DFT results

r2SCAN+rVV10 predicts that Tl(0001) on ZrO2(101) (tetragonal zirconia structure) (remark: this method failed a lab check: a work of adhesion's change between two substrates) has a work of interfacial separation per unit area of 0.47 J m-2, a metal–substrate work of adhesion Wa (not exceeding 2σ_metal) of 0.47 J m-2 and a wetting angle θ of 90 degrees.
r²SCAN predicts that tetragonal NaPtAgGe₂ (space group I4̄m2) has a lowest Γ-point phonon frequency excluding acoustic modes (imaginary reported as negative) of 47.71 1/cm.
r2SCAN+rVV10 predicts that CsBeP (space group P4/nmm) has a L* value of 50, a CIELAB a* of -6, a color parameter b* of -1 and a chroma in the CIE L*a*b* colour space of 6.
r2SCAN+rVV10 with HSE06 band edges predicts that the Ca₂ZnN₂(110)/CaWO₄(101) heterointerface has a VBO (film relative to the substrate) of 4.00 eV and a CBO (film relative to the substrate) of 0.0202 eV.
r²SCAN predicts that tetragonal RhPt₂Sn (space group P4/mmm) has a lowest Γ-point phonon frequency excluding acoustic modes (imaginary reported as negative) of 97.00 1/cm.
r²SCAN gives tetragonal Ru₂HfAl (space group P4/mmm) an optical absorption per unit volume of a small spherical particle in water between 400 and 700 nm of 9.5 μm²/μm³ and an optical absorption per unit volume of a small spherical particle in water between 700 and 1350 nm of 9.9 μm²/μm³.
r2SCAN+rVV10 predicts that rhombohedral Rb₃Sc₂Cl₉ (space group R3̄c) has a shear modulus μ of 8.5 GPa, a Young's modulus of 22.3 GPa, a Poisson ratio of 0.31, a mass density of 2.90 g/cm³, a bulk modulus (K) of 19.9 GPa and a universal anisotropy factor AU of 2.0.
r2SCAN+U gives trigonal Ba₃ScTi₂O₈ (space group P3̄m1) an orbital-resolved DOS at EF for Ba 5d (eV⁻¹ per Ba atom) of 0.076, an orbital-resolved DOS at EF for Sc 3d (eV⁻¹ per Sc atom) of 0.75, an orbital-resolved DOS at EF for Ti 3d (eV⁻¹ per Ti atom) of 0.96 and an orbital-resolved DOS at EF for O 2p (eV⁻¹ per O atom) of 0.031.
r2SCAN + spin-orbit coupling predicts that p-type conduction in hexagonal perovskite Ba₃MgSb₂O₉ has a thermoelectric power at 600 K and a carrier density of 1e+18 cm⁻³ of 759 μV/K, a thermoelectric power at 600 K and a carrier density of 1e+19 cm⁻³ of 561 μV/K, a thermoelectric power at 600 K and a carrier density of 1e+20 cm⁻³ of 366 μV/K and a thermoelectric power at 600 K and a carrier density of 1e+21 cm⁻³ of 191 μV/K.
r2SCAN+rVV10 gives amorphous Si oxynitride with 16% N (remark: a learned potential made the glass; the cells have voids; this method failed its lab check; its conductivities tend to be low) an Allen-Feldman thermal conductivity at 300 K of 0.993 W/(m·K) and a thermal diffusivity at 300 K of 0.572 mm²/s.
r²SCAN predicts that rhombohedral BaPdPt₂In₄ (space group R3̄m) has a L* value of 79, a CIELAB a* of 7, a color parameter b* of 22 and a chroma in the CIE L*a*b* colour space of 23.
PET-MAD-S 1.6 (machine-learned potential) gives InAl4P2As3 (space group Imm2) a shear modulus (VRH average) of 39.41 GPa, a modulus of elasticity (Hill average) of 99.16 GPa, a ν_VRH of 0.258, a Vickers hardness HV from an empirical formula of 5.951 GPa, a longitudinal sound speed in the polycrystalline material of 5.716 km/s and a polycrystalline shear wave velocity of 3.264 km/s.
r2SCAN+rVV10 predicts that a (201̄)-oriented surface of monoclinic SiAs (space group C2/m) (As-terminated, with 2 As beneath) has a surface formation energy of 0.1 J m-2.
r2SCAN+rVV10 predicts that orthorhombic KBr₇ (space group Cmcm) has a mean Bader atomic volume of potassium of 21.5 Å³ and a mean Bader atomic volume of bromine of 35.4 Å³.
r²SCAN predicts that the (10-10) surface of CsSbF6 (space group R-3) has a surface formation energy of 0.1 J m-2.
r²SCAN predicts that tetragonal Co₃Ir₈Ge₄ (space group P4/mmm) has a V/N of 14 Å³ per atom.
Boltzmann equation in r2SCAN, with O's mass set to 26.9 gives rhombohedral Cd₂In₂O₅ (space group R3m) (temperature: 300, mass of: O, mass: 26.9) a directionally averaged κL at 300 K from the r2SCAN phonon BTE with one element's mass altered of 4.78 W/(m·K), a maximum directional κL at 300 K from the r2SCAN phonon Boltzmann transport equation with one element's mass modified of 5.34 W/(m·K), a minimum over directions of the lattice thermal conductivity κl at 300 K from r2SCAN Boltzmann transport with mass substitution on one element of 3.67 W/(m·K), a ratio of maximum to minimum directional lattice thermal conductivity at 300 K from the Boltzmann transport equation with r2SCAN and an altered atomic mass for one element of 1.45, a r2SCAN BTE isotope-pure κph at T = 300 K, averaged over directions, with one element assigned a different mass of 4.81 W/(m·K) and a mean relative phonon linewidth at 300 K (BTE, r2SCAN, one element's mass changed) of 2.90 %.
r²SCAN predicts that monoclinic Na₅NpO₄ (space group C2/m) has a ΔE_hull of 50 meV per atom, an energy of cohesion of 4.09 eV atom⁻¹, a mass density of 4.08 g/cm³ and a DFT+SOC formation energy of -1.983 eV atom⁻¹.
r2SCAN+rVV10 predicts that rhombohedral Tl₃CrU₃S₈ (space group R3̄m) has a minimum Cr–S interatomic distance of 2.54 Å, a minimum U–S interatomic distance of 2.74 Å and a minimum Tl–S interatomic distance of 3.17 Å.
HSE06 + spin-orbit coupling predicts that p-type conduction in orthorhombic LaOS (space group Cmce) has a thermoelectric power at 600 K and a carrier density of 1e+18 cm⁻³ of 614 μV/K, a thermoelectric power at 600 K and a carrier density of 1e+19 cm⁻³ of 415 μV/K, a thermoelectric power at 600 K and a carrier density of 1e+20 cm⁻³ of 218 μV/K and a thermoelectric power at 600 K and a carrier density of 1e+21 cm⁻³ of 48 μV/K.
r²SCAN predicts that tetragonal Mn₂Co (space group I4/mmm) has a DOS(EF) of 0.15 per eV per atom.
r²SCAN predicts that tetragonal Ru₂NbSn (space group I4/mmm) has a real dielectric function ε1(633 nm) of 31 and a dielectric loss factor ε″ at 633 nm wavelength of 17.
AM05 gives tetragonal Ag₂Cu₅ (space group I4/mmm) (remark: doubtful: it includes the strain energy of another functional's geometry) an enthalpy of formation of 0.1 eV atom⁻¹.
HISS gives neutral Va_Si in trigonal Zr₆CoSi₂ (space group P31m) (supercell size: 27 atoms) an electronic DOS in a window of about ±0.4 eV centered on the Fermi energy of 0.793 states/eV per atom.